Calculated properties

[r2SCAN+D3(BJ)] LaMo2Si2N (I4/mmm): E_f = -0.69 eV/atom
[a dielectric-dependent hybrid with spin–orbit coupling] Na0.5K0.5NbO3/Ca0.5Ba0.5TiO3 grown on PbZr0.25Ti0.75O3(001) (remark: this method failed a lab check: barrier for electrons): conduction band step from Na0.5K0.5NbO3 to Ca0.5Ba0.5TiO3 = 0.456 eV
[r2SCAN meta-GGA] TaFeAs(111) slab (Pnma): surface energy per unit area = 1.31 J/m^2
[r2SCAN meta-GGA] Cr3Fe4 (I4/mmm): net spin moment = 0.00 μB/atom
[r2SCAN meta-GGA] Ba2Pd4SbAs3 (P-4m2): principal component of the electric field gradient at the barium site = -1.26 ×10²¹ V/m², asymmetry parameter of the electric field gradient at Ba = 0.92, magnitude of e²qQ/h at the Ba site = 7.18 MHz, max. NQR freq. (Ba) = 4.06 MHz, principal component of the electric field gradient at the antimony site = -24.3 ×10²¹ V/m², asymmetry parameter of the electric field gradient at Sb = 0.00
[r2SCAN with HSE06 band edges] diamond (001)/TaIr interface (remark: this method failed its lab check): φBn = 4.10 eV, φBp = 1.19 eV
[HSE06 hybrid DFT] MnTi4(PO4)6(0001) slab (R-3), top layer Ti, then 3 O, from the bulk band edges: VBM depth below vacuum = 8.70 eV
[r2SCAN meta-GGA] marcasite-type RuN2, under uniaxial strain of +1.5% in the [001] direction: distance from nitrogen to the furthest atom in its first coordination sphere = 1.330 angstrom, average lateral strain = -0.282 %
[PBEsol on HSE06 bands with spin–orbit coupling] hawleyite (CdS), holes (remark: The power factor isn't converged with the carriers' mesh of wavevectors): total density-of-states effective mass at 300 K = 1.6 m_0, effective DOS at 300 K = 5.2 ×10¹⁹ per cm³, calculated Seebeck coefficient S at 300 K and 1 × 10¹⁸ cm⁻³ = 530 μV/K, modelled peak thermoelectric power factor at 300 K = 11 μW/(cm K²), high-frequency dielectric constant = 5.30, low-frequency dielectric constant ε(0) = 9.2
[r2SCAN meta-GGA] HoPdZn (P-62m): E_f = -0.79 eV/atom
[r2SCAN meta-GGA] Sc3Hf3FeTe2 (Amm2): local magnetic moment on Fe = 1.55 Bohr magnetons
[HSE06 hybrid DFT] HP2-SiS2: calculated direct gap Eg^dir = 3.86 eV, calculated electronic band gap Eg with SOC included = 3.86 eV
[r2SCAN meta-GGA] Mg4PdPt3 (R-3m): interband imaginary permittivity ε″ at 0.5 eV = 120, interband imaginary permittivity ε″ at 0.75 eV = 31, interband imaginary permittivity ε″ at 1 eV = 18, interband imaginary permittivity ε″ at 1.25 eV = 16, interband imaginary permittivity ε″ at 1.5 eV = 15, interband imaginary permittivity ε″ at 2 eV = 13
[r2SCAN meta-GGA] Cr3C (Pnma), C and Cr on each other's sites, charge: 0 (remark: ends as another defect, in which an exchanged atom lies far from the site that it was given): total energy change on exchanging the positions of two nearby atoms = 4.64 eV
[r2SCAN meta-GGA] Magnéli phase V7O13(103) slab, top layer a half layer of O, then a half layer of O and O: O surface-atom displacement along the outward normal, referenced to the slab center = -0.15 angstrom
[r2SCAN meta-GGA] BaMgNiH4 (P213): E_above_hull = 0.0 meV atom⁻¹, E_coh = 3.03 eV/atom, calculated density = 4.17 g/cm3
[r2SCAN+rVV10] AgInSnSe4 (I-4), at 300 K: third-order force as a percentage of the second-order force for classical thermal displacements = 20, four-phonon percentage of the total scattering rate of heat-carrying phonons = 19, percentage of κ_lat carried by phonon coherences = 3
[HSE06 hybrid DFT] CuHg2AlSe4 (I-4): calculated direct gap Eg^dir = 0.88 eV, calculated electronic band gap Eg with SOC included = 0.79 eV, calculated smallest direct gap including spin–orbit coupling (SOC) = 0.79 eV
[r2SCAN meta-GGA] TaZn (Cmme): ε1 at 633 nm = -0.30, optical dielectric constant (imaginary part, 633 nm) = 23
[r2SCAN+rVV10] C4H21NO6 (P21/m): bulk modulus B0 = 16 GPa
[r2SCAN+rVV10] FeAl3Si2 (100) (Pbcn) on top of ThCu2P2 (10-11) (P-3m1) (remark: this method failed a lab check: work of separation): ideal work of separation = 1.46 J/m^2
[r2SCAN meta-GGA] BaTa2N4 (Cc): high-frequency dielectric constant = 5.19, ionic permittivity = 6.63, refractive index n = 2.28, double refraction = 0.148, reflectance R (hν < Eg) = 0.152, electronic part of the polarisability (αel) = 18.9 Å³ per formula unit
[r2SCAN+U] CuPtO2 (Cmme): largest local moment = 0.65 Bohr magnetons, magnetisation μ0M = 0.00 T, energy gain of the FM state over the most stable alternative spin configuration = -18.9 meV per magnetic atom
[r2SCAN meta-GGA] Ba2CrN3 (P-1): Pugh ratio (K/G) = 2.29, longitudinal speed of sound = 4.76 km s⁻¹, transverse sound velocity = 2.50 km s⁻¹, average acoustic velocity = 2.80 km s⁻¹, θD = 318 K, minimal lattice thermal conductivity (k_min) = 0.79 W/m-K
[r2SCAN meta-GGA] Sc3AlC4 (Immm): electron–phonon coupling constant times mean square phonon energy (r2SCAN, including any spin–orbit correction) = 906 meV², ω_log (r2SCAN, with any SOC correction) = 44.7 meV
[r2SCAN meta-GGA] AgAu6Sn2 (C2/m): 450 nm reflectance = 67 %, 550 nm reflectance = 73 %, 633 nm reflectance = 75 %, 650 nm reflectance = 74 %
[HSE06 hybrid DFT] Cd3BeS4 (I-42m), Ni incorporated on the Cd sublattice, site at 0 0 0, multiplicity 2, Wyckoff letter a: ε(0/-) − Ev = 2.20 eV, Ec − ε(0/-) = 0.51 eV
[HSE06+D3] LaI2Br (Cmc2_1): net spin moment = 0.00 μB/atom
[r2SCAN meta-GGA] La4CuIn3 (Pmm2), -1% uniaxial strain along [010]: lowest zone-centre optic mode frequency (negative when imaginary) = 25.91 cm⁻¹
[r2SCAN with spin–orbit coupling] Sr2ZnRhO6 (I4/m): magnetocrystalline anisotropy K = 0.21 MJ/m³, magneto-crystalline anisotropy energy E_MCA = 0.16 meV per magnetic atom
[r2SCAN with spin–orbit coupling] K4H3Cl (Cmmm): SOC-induced valence-band spin splitting = 0.00 meV, spin-splitting coefficient αVB = 0.00 eV Å, spin-splitting energy ΔE (CB) = 0.00 meV, spin-splitting strength α in the conduction band = 0.00 eV Å
[r2SCAN+rVV10] La6P2Se3S (C2/m): interband imaginary permittivity ε″ at 0.5 eV = 28, interband imaginary permittivity ε″ at 0.75 eV = 11, interband imaginary permittivity ε″ at 1 eV = 3.5, interband imaginary permittivity ε″ at 1.25 eV = 1.8, interband imaginary permittivity ε″ at 1.5 eV = 1.1, interband imaginary permittivity ε″ at 2 eV = 1.2